DFT results

At the r2SCAN level, AgCu4Sb3Sr2 (space group P-4m2) shows a mean Bader atomic volume of strontium of 19.2 Å3, a mean Bader atomic volume of copper of 16.6 Å3, a mean Bader atomic volume of silver of 21.9 Å3 and a mean Bader atomic volume of antimony of 29.7 Å3.

At the r2SCAN+rVV10 level, C13H11N3O2Os (space group P-1) shows a mean Bader atomic volume of osmium of 13.7 Å3, a mean Bader atomic volume of carbon of 10.0 Å3, a mean Bader atomic volume of oxygen of 19.8 Å3, a mean Bader atomic volume of nitrogen of 11.6 Å3 and a mean Bader atomic volume of hydrogen of 6.6 Å3.

According to r2SCAN, Mg5Nb3N8 (space group R-3m) has a mean Bader atomic volume of magnesium of 4.6 Å3, a mean Bader atomic volume of niobium of 9.8 Å3 and a mean Bader atomic volume of nitrogen of 14.2 Å3.

At the r2SCAN level, Ti2V4Al3C3 (space group C2/c) shows a mean Bader atomic volume of titanium of 9.7 Å3, a mean Bader atomic volume of vanadium of 10.3 Å3, a mean Bader atomic volume of aluminum of 18.2 Å3 and a mean Bader atomic volume of carbon of 11.1 Å3.